r2SCAN+rVV10 run on LaHgTc2O8 (P-3m1) finished: energy above the ground-state hull = 138 meV per atom, atomisation energy per atom = 5.22 eV atom⁻¹, D(EF) = 0.41 per eV per atom, bare electronic specific heat coefficient γ = 11.6 mJ/(mol K²), ρ = 4.37 g/cm^3, ΔEf with SOC = -1.792 eV atom⁻¹